First-principles data

Formula; Space group; Theory; Remark; Result
Y2ScOsC4; Immm; r2SCAN meta-GGA; -; magnetic moment per formula unit 0.00 μB
Sr3MoO6; R-3; r2SCAN+U; -; net moment 0.00 μB/formula unit
CeAl2N3; Cmc2_1; r2SCANh; the magnetic order is undecided; net magnetic moment 0.00 μB/formula unit
Rh2CoSb; I4/mmm; r2SCAN meta-GGA; -; net magnetic moment 2.21 μB per formula unit
KFeO6Cl; P312; PBEsol+U+SOC; another spin order may be lower; total magnetic moment per formula unit 2.00 μB
SrCu3As2; P-3m1; r2SCAN+rVV10; -; total spin moment 0.00 μB per formula unit
lithium borofluoride; I-42m; r2SCAN meta-GGA; -; total spin moment 0.00 μB/formula unit
Pb3Cd2S3F4; C2; r2SCAN meta-GGA; -; magnetic moment per formula unit 0.00 μB